Simulation summary

cubic NaZn2 (Fd-3m, #227)
functional: PET-OMAD-S (machine-learned potential)
unit cell volume: 428.2 Å³
number of formula units Z: 8

hexagonal KSrCO3F (P-6m2, #187)
functional: r2SCAN
cell volume (Z = 1): 112.7 Å³

tetragonal LaRh2B2C (I4/mmm, #139)
functional: r2SCAN
unit-cell volume: 155.6 Å³
number of formula units Z: 2

BeGeO3 (Cc)
functional: r2SCAN
unit cell volume: 227.8 Å³
number of atoms in the cell: 20
volume per atom: 11.39 Å³